Simulation summary

r2SCAN gives YAuAs2 [Cmce, no. 64] a C_abs/V of a small sphere in water (400–700 nm) of 13 μm²/μm³ and a C_abs/V of a small sphere in water (700–1350 nm) of 4.0 μm²/μm³.
r2SCAN predicts that Ba2Ta5O9 [P4/mmm] has a C_abs/V of a small sphere in water (400–700 nm) of 20 μm²/μm³ and a C_abs/V of a small sphere in water (700–1350 nm) of 11 μm²/μm³.
r2SCAN+rVV10 gives Ca2PtSb [P2_1/m, no. 11] a C_abs/V of a small sphere in water (400–700 nm) of 19 μm²/μm³ and a C_abs/V of a small sphere in water (700–1350 nm) of 6.5 μm²/μm³.
r2SCAN gives YZrGa [I4/mmm, no. 139] a C_abs/V of a small sphere in water (400–700 nm) of 22 μm²/μm³ and a C_abs/V of a small sphere in water (700–1350 nm) of 5.6 μm²/μm³.
r2SCAN+rVV10 gives Ba2NiSbN [P4/mmm, no. 123] a C_abs/V of a small sphere in water (400–700 nm) of 19 μm²/μm³ and a C_abs/V of a small sphere in water (700–1350 nm) of 3.9 μm²/μm³.
r2SCAN gives Ca2Cu3Ga4 [Fmmm, no. 69] a C_abs/V of a small sphere in water (400–700 nm) of 18 μm²/μm³ and a C_abs/V of a small sphere in water (700–1350 nm) of 3.2 μm²/μm³.
r2SCAN predicts that Y2Co5B4 [Fmmm] has a C_abs/V of a small sphere in water (400–700 nm) of 18 μm²/μm³ and a C_abs/V of a small sphere in water (700–1350 nm) of 4.6 μm²/μm³.
r2SCAN gives La2Ir2Zn [C2/c, no. 15] a C_abs/V of a small sphere in water (400–700 nm) of 13 μm²/μm³ and a C_abs/V of a small sphere in water (700–1350 nm) of 4.9 μm²/μm³.
r2SCAN predicts that La3Cu2Si3 [Cmcm, no. 63] has a C_abs/V of a small sphere in water (400–700 nm) of 16 μm²/μm³ and a C_abs/V of a small sphere in water (700–1350 nm) of 5.8 μm²/μm³.
r2SCAN gives Ta5W3 [P4/mmm, no. 123] a C_abs/V of a small sphere in water (400–700 nm) of 13 μm²/μm³ and a C_abs/V of a small sphere in water (700–1350 nm) of 5.8 μm²/μm³.
r2SCAN gives TiTa2Nb [F-43m, no. 216] a C_abs/V of a small sphere in water (400–700 nm) of 16 μm²/μm³ and a C_abs/V of a small sphere in water (700–1350 nm) of 4.9 μm²/μm³.
r2SCAN gives SrGaAl [P-6m2] a C_abs/V of a small sphere in water (400–700 nm) of 16 μm²/μm³ and a C_abs/V of a small sphere in water (700–1350 nm) of 5.5 μm²/μm³.
r2SCAN predicts that Sr2MgCu4Si3 [P-4m2, no. 115] has a C_abs/V of a small sphere in water (400–700 nm) of 24 μm²/μm³ and a C_abs/V of a small sphere in water (700–1350 nm) of 7.1 μm²/μm³.
r2SCAN gives Y2Pt2Si [C2/c] a C_abs/V of a small sphere in water (400–700 nm) of 21 μm²/μm³ and a C_abs/V of a small sphere in water (700–1350 nm) of 5.6 μm²/μm³.
r2SCAN gives PrPdAl [P-62m, no. 189] a C_abs/V of a small sphere in water (400–700 nm) of 17 μm²/μm³ and a C_abs/V of a small sphere in water (700–1350 nm) of 6.3 μm²/μm³.
r2SCAN+rVV10 gives BaSrNi3 [P3m1] a C_abs/V of a small sphere in water (400–700 nm) of 26 μm²/μm³ and a C_abs/V of a small sphere in water (700–1350 nm) of 8.1 μm²/μm³.
r2SCAN predicts that ZrTiCSb [P-3m1] has a C_abs/V of a small sphere in water (400–700 nm) of 17 μm²/μm³ and a C_abs/V of a small sphere in water (700–1350 nm) of 5.3 μm²/μm³.
r2SCAN gives Sc2FeIr5B2 [P4/mbm, no. 127] a C_abs/V of a small sphere in water (400–700 nm) of 9.2 μm²/μm³ and a C_abs/V of a small sphere in water (700–1350 nm) of 2.7 μm²/μm³.
r2SCAN gives Ca2YZn4Ge4 [Immm, no. 71] a C_abs/V of a small sphere in water (400–700 nm) of 10 μm²/μm³ and a C_abs/V of a small sphere in water (700–1350 nm) of 7.2 μm²/μm³.
r2SCAN gives Nb2RuZn3 [P6_3/mmc, no. 194] a C_abs/V of a small sphere in water (400–700 nm) of 11 μm²/μm³ and a C_abs/V of a small sphere in water (700–1350 nm) of 3.7 μm²/μm³.
r2SCAN predicts that Ba3Pd2Au4 [C2/m, no. 12] has a C_abs/V of a small sphere in water (400–700 nm) of 19 μm²/μm³ and a C_abs/V of a small sphere in water (700–1350 nm) of 7.6 μm²/μm³.
r2SCAN predicts that SrPtGa4 [Cmcm, no. 63] has a C_abs/V of a small sphere in water (400–700 nm) of 16 μm²/μm³ and a C_abs/V of a small sphere in water (700–1350 nm) of 3.6 μm²/μm³.
r2SCAN+rVV10 gives CuTeSe4 [P2/c, no. 13] a C_abs/V of a small sphere in water (400–700 nm) of 17 μm²/μm³ and a C_abs/V of a small sphere in water (700–1350 nm) of 6.6 μm²/μm³.
r2SCAN predicts that ordered Ba0.5Ca0.5Si [Amm2, no. 38] has a C_abs/V of a small sphere in water (400–700 nm) of 12 μm²/μm³ and a C_abs/V of a small sphere in water (700–1350 nm) of 5.7 μm²/μm³.